[r2SCAN] LuAu2In (Fm-3m): cell volume = 324.0 Å³, number of atoms in the cell = 16
[MACE-MPA-0 (machine-learned potential)] monoclinic Mg2La2CuAgP4 (Cm, no. 8): cell volume (20 atoms) = 426.3 Å³
[PBE+D3(BJ)] WVSe4 (P-3m1): cell volume (Z = 2) = 234.5 Å³
[PBEsol] cubic Fe3AuN (Pm-3m, no. 221): cell volume = 55.97 Å³, number of formula units Z = 1, volume per atom = 11.19 Å³
[HISS] monoclinic Y2Mn2Ga2B (C2/m, no. 12) (remark: doubtful: it relaxed to a cell whose proportions differ from the given one's by over 8%): cell volume (14 atoms) = 235.5 Å³
[rigid-ion Morse (force field)] ZrO2 (Pnma): cell volume (Z = 4) = 264.6 Å³
[PET-OMat-S (machine-learned potential)] orthorhombic PtCuAl (Imm2, no. 44): cell volume (Z = 2) = 82.81 Å³, volume per atom = 13.80 Å³
[SevenNet-l3i5 (machine-learned potential)] trigonal Fe6Co5Ni (P-3m1, no. 164): cell volume = 138.1 Å³, number of formula units Z = 1